{"formula": "CdZnO2", "sg": "P-4m2", "xc": "PET-OMAD-S (machine-learned potential)", "volume of the conventional unit cell [Å³]": 55.20, "number of formula units Z": 1, "volume per atom [Å³]": 13.80}
{"formula": "In3Se4S", "sg": "P1", "xc": "r2SCAN+rVV10", "volume of the conventional unit cell [Å³]": 621.8, "number of atoms in the cell": 24}
{"formula": "hafnium palladium antimonide HfPd5Sb2", "sg": "I4/mmm", "xc": "r2SCAN meta-GGA", "volume of the conventional unit cell (16 atoms) [Å³]": 301.6, "volume per atom [Å³]": 18.85}
{"formula": "SnSiO4", "sg": "I-4", "xc": "DFT (PBEsol)", "volume of the conventional unit cell [Å³]": 214.4, "number of formula units Z": 2}
{"formula": "potassium lead iodide K4PbI6", "sg": "Pbam", "xc": "DFT (PBEsol)", "volume of the conventional unit cell (22 atoms) [Å³]": 892.2}
{"formula": "Mo-Pt compound MoPt4", "sg": "I4/m", "xc": "MEAM (force field)", "volume of the conventional unit cell [Å³]": 149.0, "number of atoms in the cell": 10}
{"formula": "bismuth aluminum oxide BiAlO3", "sg": "I4/mcm", "xc": "DFT (PBEsol)", "volume of the conventional unit cell (Z = 4) [Å³]": 212.8, "volume per atom [Å³]": 10.64}
{"formula": "Ca2OClF", "sg": "C2/m", "xc": "r2SCAN meta-GGA", "volume of the conventional unit cell (20 atoms) [Å³]": 371.6}
{"formula": "LaRhP", "sg": "P63/mmc", "xc": "DFT (PBEsol)", "volume of the conventional unit cell (6 atoms) [Å³]": 119.9}
{"formula": "lanthanum copper silver silicide LaCu2Ag2Si2", "sg": "P2/m", "xc": "PET-OMAD-S (machine-learned potential)", "volume of the conventional unit cell [Å³]": 117.2, "number of formula units Z": 1}
{"formula": "scandium tantalum vanadium oxide Sc2TaVO8", "sg": "I-4", "xc": "PET-MAD-S 1.6 (machine-learned potential)", "volume of the conventional unit cell (24 atoms) [Å³]": 257.1, "volume per atom [Å³]": 10.71}
{"formula": "InAl5P3Bi3", "sg": "P3m1", "xc": "DFT (PBEsol)", "volume of the conventional unit cell [Å³]": 316.9, "number of atoms in the cell": 12}
{"formula": "Ca4MgTeS4", "sg": "Immm", "xc": "mBEEF", "volume of the conventional unit cell (20 atoms) [Å³]": 484.9, "volume per atom [Å³]": 24.25}
{"formula": "cerium iron cobalt phosphide Ce2Fe3CoP4", "sg": "C222", "xc": "MACE-MPA-0 (machine-learned potential)", "volume of the conventional unit cell [Å³]": 292.6, "number of atoms in the cell": 20}
{"formula": "indium gallium aluminum nitride In2GaAlN4", "sg": "C2", "xc": "PET-OMat-S (machine-learned potential)", "volume of the conventional unit cell [Å³]": 214.6, "number of formula units Z": 2}
{"formula": "tin oxide Sn6O", "sg": "P-31m", "xc": "PET-OMAD-S (machine-learned potential)", "volume of the conventional unit cell [Å³]": 163.0, "number of formula units Z": 1}
{"formula": "yttrium tantalum carbide YTa3C4", "sg": "Cmmm", "xc": "r2SCAN meta-GGA", "volume of the conventional unit cell (Z = 2) [Å³]": 192.3}
{"formula": "YAsO3", "sg": "R3m", "xc": "DFT-LDA", "volume of the conventional unit cell (hexagonal axes) [Å³]": 247.9, "number of formula units Z": 3, "volume per atom [Å³]": 16.53}
{"formula": "cadmium mercury zinc sulfide CdHgZn2S4", "sg": "P-42m", "xc": "vdW-DF-cx", "volume of the conventional unit cell [Å³]": 181.0, "number of formula units Z": 1}
{"formula": "KCdGeO3F", "sg": "P-6m2", "xc": "LAK", "volume of the conventional unit cell [Å³]": 123.0, "number of formula units Z": 1}
{"formula": "double half-Heusler Ti2FeNiSb2", "sg": "I-42d", "xc": "HSEsol", "volume of the conventional unit cell [Å³]": 403.0, "number of formula units Z": 4, "volume per atom [Å³]": 16.79}
{"formula": "magnesium cadmium mercury oxide MgCdHgO3", "sg": "Cm", "xc": "DFT-LDA", "volume of the conventional unit cell [Å³]": 350.6, "number of formula units Z": 4}
{"formula": "Ca2NiWO6", "sg": "P21/c", "xc": "r2SCAN meta-GGA", "volume of the conventional unit cell [Å³]": 228.2, "number of formula units Z": 2}
{"formula": "ZnAl2Te4", "sg": "I-4", "xc": "HSE06 hybrid DFT", "volume of the conventional unit cell (Z = 2) [Å³]": 435.3}